With DFT (r2SCAN), we obtain for PrPS4 (I41/acd) (at 600 K) a lattice thermal conductivity along the a axis of 1.2 W/(m·K), a b-axis lattice thermal conductivity of 1.2 W/(m·K) and a lattice part of the thermal conductivity along c of 1.2 W/(m·K).

Calculations on Na4Ni(P2O7)F2 (#74) with r2SCAN+U yield an electron occupation of the 2p subshell per fluorine atom of 5.8 and an occupied F 2p band centre relative to the VBM of -2.53 eV.